crystal & symmetry & functional & result \\
\hline
LaIrSn3 & Pmn2_1 & DFT-r2SCAN & shortest Ir–Sn bond length 2.58 Å; shortest La–Ir bond length 3.23 Å \\
Se & C2/c & r²SCAN+rVV10 & nearest-neighbour Se–Se distance 2.28 Å \\
Mn2CoSn3 & Cmmm & DFT-r2SCAN & shortest Mn–Co bond length 2.69 Å; shortest Mn–Sn bond length 2.69 Å; shortest Co–Sn bond length 2.73 Å \\
MnAl2Cl8 & C2/c & r²SCAN+U+rVV10 & shortest Al–Cl bond length 2.09 Å; shortest Mn–Cl bond length 2.54 Å \\
Ba2AlGe2 & Ibam & DFT-r2SCAN & shortest Al–Ge bond length 2.59 Å; shortest Ba–Al bond length 3.38 Å \\
CeY2I6 & C2/m & r²SCAN+rVV10 & shortest Y–I bond length 3.02 Å; shortest Ce–I bond length 3.24 Å \\
YRhAl3 & Pnma & DFT-r2SCAN & shortest Rh–Al bond length 2.40 Å; shortest Y–Al bond length 3.06 Å \\
La3Pd13B2 & P6/mmm & DFT-r2SCAN & shortest Pd–B bond length 2.17 Å; nearest-neighbour Pd–Pd distance 2.72 Å; shortest La–Pd bond length 3.11 Å \\
Sn2BiTe & I4_1/amd & r²SCAN+rVV10 & shortest Sn–Bi bond length 3.13 Å; shortest Sn–Te bond length 3.13 Å \\
TiSn2Se6 & C2/m & r²SCAN+rVV10 & shortest Ti–Se bond length 2.59 Å; shortest Sn–Se bond length 2.68 Å \\
TlTiVO6 & P4_2nm & DFT-r2SCAN & shortest V–O bond length 1.84 Å; shortest Ti–O bond length 1.95 Å; shortest Tl–O bond length 2.16 Å \\
Y2NiGeO6 & P2_1/c & r²SCAN+U & shortest Ge–O bond length 1.89 Å; shortest Ni–O bond length 2.05 Å; shortest Y–O bond length 2.24 Å \\
Ag2GaAl6 & Immm & DFT-r2SCAN & shortest Ag–Ga bond length 2.78 Å; nearest-neighbour Al–Al distance 2.79 Å \\
RbTl2CdF5 & Immm & DFT-r2SCAN & shortest Cd–F bond length 2.17 Å; shortest Tl–F bond length 2.62 Å; shortest Rb–F bond length 3.13 Å \\
Bi4Te5S & Cm & r²SCAN+rVV10 & shortest Bi–S bond length 2.72 Å; shortest Bi–Te bond length 3.04 Å \\
Rb2HgZn2Cl6 & P-1 & r²SCAN+rVV10 & shortest Zn–Cl bond length 2.22 Å; shortest Rb–Cl bond length 3.27 Å; shortest Hg–Zn bond length 3.39 Å \\
Zr3Ni4Ge2Si2 & Immm & DFT-r2SCAN & shortest Ni–Si bond length 2.36 Å; shortest Ni–Ge bond length 2.42 Å; shortest Zr–Ge bond length 2.73 Å; shortest Zr–Ni bond length 2.75 Å \\
TiZn & Pmma & DFT-r2SCAN & shortest Ti–Zn bond length 2.76 Å \\
Mg3NpN4 & I4/mmm & DFT-r2SCAN & shortest Np–N bond length 2.01 Å; shortest Mg–N bond length 2.18 Å \\
Na2UO2Cl4 & C2/m & r²SCAN+rVV10 & shortest U–O bond length 1.78 Å; shortest Na–O bond length 2.29 Å; shortest U–Cl bond length 2.66 Å \\
Mg8RhGa2 & C2/m & DFT-r2SCAN & shortest Mg–Rh bond length 2.65 Å; shortest Mg–Ga bond length 2.79 Å \\
LaMnGe3 & Cmmm & DFT-r2SCAN & shortest Mn–Ge bond length 2.43 Å; shortest La–Ge bond length 3.27 Å \\
CsMnMo2O8 & C2/m & r²SCAN+U & shortest Mo–O bond length 1.73 Å; shortest Mn–O bond length 1.92 Å; shortest Cs–O bond length 3.19 Å \\
CsZn4(BO3)3 & P2/c & DFT-r2SCAN & shortest B–O bond length 1.34 Å; shortest Zn–O bond length 1.91 Å; shortest Cs–O bond length 3.12 Å \\